First-principles data

* Ca4Hf4O11 in Pm: HSE electronic permittivity 4.71, refractive index 2.17, birefringence 0.045, reflectance below the gap 0.136, electronic polarisability 33.6 Å³ per formula unit
* trigonal titanium tin telluride (TiSnTe4) in P3m1, -0.75% isotropic strain within the (0001) plane: HSE computed band gap 0.00 eV
* monoclinic K1 La1 Se4 Si1 in P2_1: r2SCAN+rVV10 bulk modulus 24 GPa
* tetragonal Ca-Pt-Al compound CaPtAl6 in P4/mmm: r²SCAN computed band gap with spin-orbit coupling 0.00 eV
* hexagonal Mo1 S2 Sn1 Te2 in P-6m2: BEEF-vdW (remark: without LO-TO splitting) top optical phonon 334 cm-1
* orthorhombic arsenic pentoxide: r²SCAN bulk modulus 96 GPa; vs experimental value: bulk modulus 78.1 GPa
* tetragonal barium niobium oxide (Ba2Nb2O5) in P4/mmm: r²SCAN least plasma energy over polarisations 2.91 eV, ratio of the second-greatest to the greatest of the three principal plasma energies 1, share of sunlight that a flat surface absorbs 44 %, transmittance of daylight through a film 10 nm thick 66 %, plasmonic quality −ε1/ε2 at 633 nm 0.50, reflectance at 633 nm 55 %
* rhombohedral cesium silver antimonide (Cs3Ag3Sb2) in R-3m: r²SCAN mean electron mass 0.42 m_e